Simulation summary

## La2IrAu (P21/m)
r²SCAN results
volume of the conventional unit cell (8 atoms): 207.3 Å³
volume per atom: 25.91 Å³

## Sc$_6$Ir$_3$CuAg$_2$ (Immm)
PET-OMat-S (machine-learned potential) results
volume of the conventional unit cell: 428.5 Å³
number of formula units Z: 2

## Tl$_2$SnS$_2$ (P$\bar{3}$m1)
GGA-PBEsol results
unit cell volume: 134.2 Å³
number of atoms in the cell: 5

## NaAg3HfS4 (P-43m)
HSE results
cell volume V: 232.9 Å³
number of formula units Z: 1